First-principles data

Ag₃Au₅ (Pmm2, No. 25) | r2SCAN meta-GGA | average Bader charge of Ag 0.22 e | average Bader charge of Au -0.13 e
ordered In₀.₂₅Ga₀.₂₅Al₀.₅P (Cm, No. 8), -1.5% biaxial strain in the (001) plane | MACE-MPA-0+D3(BJ) (machine-learned potential) | E_strain 4.102 meV per atom | ⟨σ_∥⟩ (tension positive) -2.033 GPa
AgLi₂PS₄ (I-42m, No. 121), +6.75% shear strain between [100] and [001] | GGA-PBEsol | E_strain 4.139 meV per atom | shearing stress 1.031 GPa
AgLiHgSiTe₄ (I-4, No. 82) | SevenNet-l3i5 (machine-learned potential) | lowest ω_opt(Γ) (< 0 if imaginary) 29.19 cm-1
SrCr5Se8 (Cm) | r2SCAN meta-GGA | elastic stiffness constant C46 2.8 GPa
YMnGeO₅ (P-1, No. 2) | r2SCAN+U | enthalpy of formation -2.64 eV atom⁻¹
Sr2InO3F (P4/nmm), on the lattice of Ba2InO3F | HSE06 hybrid DFT | lowest ω_opt(Γ) (< 0 if imaginary) -73.98 cm-1
YBi₂O₄I (P4/mmm, No. 123), at 300 K | r2SCAN meta-GGA | phonon thermal conductivity 6.0 W m-1 K-1 | lattice contribution to thermal conductivity in the isotopically pure limit 6.0 W m-1 K-1 | lattice thermal conductivity at a crystallite size of 100 nm 4.6 W m-1 K-1 | phononic thermal diffusivity 3.1 mm²/s | C_V per unit volume 1.93 MJ/(m³ K) | specific-heat-weighted anharmonic phonon linewidth in percent of frequency 2.9
ordered W₀.₇₅Mo₀.₂₅TeSe (P3m1, No. 156) | r2SCAN+rVV10 | hull distance 42 meV per atom | energy of cohesion 4.70 eV atom⁻¹ | ρ 8.85 g/cm^3 | DFT+SOC formation energy -0.348 eV atom⁻¹
Mg2Ag9Al4 (P-3m1) | r2SCAN meta-GGA | reflectivity (450 nm) 65 % | reflectivity (550 nm) 63 % | reflectivity (633 nm) 60 % | reflectivity (650 nm) 60 %
Ga₂Ge₂Se₅ (Pna2₁, No. 33) | r2SCAN meta-GGA | bulk modulus B 27 GPa
GaPSe4 (I-4) | r2SCAN+rVV10 | elastic stiffness constant C16 1.6 GPa
MgV₄O₁₀ (P-1, No. 2), (01-1) slab, outermost layer VO, subsurface O, from the bulk band edges | r2SCAN+U | surface ionization energy 6.68 eV
TiSnO₄ (Cm, No. 8), O self-interstitial, in the growth that favours it most | r2SCAN with HSE06 band edges (remark: further charges may be stable) | formation energy ΔE_f with the Fermi level at the center of the bandgap 3.34 eV
sodium trihydrogen selenite (P2₁/c, No. 14) | r2SCAN meta-GGA | conduction-band effective mass 12° off the bc-plane normal 1.2 m_0 | effective mass of electrons at an angle of 12° to the crystallographic c axis 2.0 m_0 | electron effective mass along [010] 3.1 m_0
InGaAlSb₃ (Pm, No. 6) | MVS | computed E_gap 0.00 eV
Y₃Zn₃Al₂ (Cmcm, No. 63) | r2SCAN meta-GGA | shear modulus G 41.6 GPa | tensile modulus 105 GPa | Poisson coefficient 0.26 | ρ 5.06 g/cm^3 | bulk modulus of elasticity 73.3 GPa | universal elastic anisotropy index 1.1
rock-salt LiCl (Fm-3m), (110) surface | r2SCAN meta-GGA | specific surface energy 0.30 J/m^2
K4NdAc3S8 (R-3m) | r2SCAN+rVV10 shifted to the HSE06 gap (remark: 4f levels left out) | energy at which direct absorption first reaches 1 per micrometre 3.71 eV | computed E_onset − E_g 0.18 eV | energy at which direct absorption first reaches 10 per micrometre 3.92 eV | direct-transition absorption coefficient α(589 nm) 0.00 per μm | limiting efficiency of a 0.5-micrometre-thick solar cell based on the direct absorption spectrum 0.5 %
ErH₂/α-Ga₂O₃(0001) interface | r2SCAN with HSE06 band edges (remark: this method failed its lab check; 4f levels left out) | electron injection barrier 0.65 eV | hole injection barrier 3.98 eV
ScIrB₄ (Pbam, No. 55) | r2SCAN meta-GGA | ε′(633 nm) 8.2 | absorptive part ε_2 of the complex permittivity for 633 nm light 12
Ta₂GaC MAX phase, no spin | r2SCAN meta-GGA | ρ 13.02 g/cm^3 | energy of cohesion 7.13 eV atom⁻¹ | electronic density of states at the Fermi level N(E_F) 0.376 per eV per atom [measured: Ta2GaC (P63/mmc): density 13.05 g/cm³ (theoretical density from lattice parameters)]
Ge2SeS (P21/m) | r2SCAN+D4 | exfoliation energy 27.1 meV/Å^2 | exfoliation energy excluding the vdW contribution 13.31 meV/Å^2
La2YGe2 (P4/mbm) | r2SCAN meta-GGA | DOS at E_F 0.26 per eV per atom
Li₄Cd (C2/m, No. 12) | r2SCAN meta-GGA | reflectivity (450 nm) 49 % | reflectivity (550 nm) 87 % | reflectivity (633 nm) 89 % | reflectivity (650 nm) 89 %
AgSbSe (Pnma) | r2SCAN+rVV10 | elastic stiffness constant C44 13.6 GPa | elastic stiffness constant C55 18.7 GPa | elastic stiffness constant C66 1.6 GPa
Mg3Ag2Zn2P4 (P-3m1) | r2SCAN meta-GGA | ε′(633 nm) 18 | absorptive part ε_2 of the complex permittivity for 633 nm light 6.2
La₃Y₂Mg₃ (Immm, No. 71) | r2SCAN meta-GGA | electric field gradient V_zz at Y -2.66 ×10²¹ V/m² | (V_xx − V_yy)/V_zz at the Y site 0.99
ordered RuI₁.₅Br₁.₅ (Pm, No. 6) | r2SCAN+rVV10 | number of electrons in occupied 4d states per Ru atom 7.0 | Ru 4d-band center vs. E_F (occupied states) -2.38 eV | number of electrons in occupied 5p states per I atom 5.0 | I 5p-band center vs. E_F (occupied states) -2.66 eV | number of electrons in occupied 4p states per Br atom 5.2 | Br 4p-band center vs. E_F (occupied states) -3.41 eV
Mg2RhAl (P4mm) | r2SCAN meta-GGA | ε′(633 nm) -2.7 | absorptive part ε_2 of the complex permittivity for 633 nm light 17
LaCoBN (P4/nmm, No. 129), spin-orbit: if heavy | linear response in r2SCAN | λ_ep 0.24
CaNb₁₈O₄₅ (C2/m, No. 12) | r2SCAN meta-GGA | magnetization M 0.00 μB/atom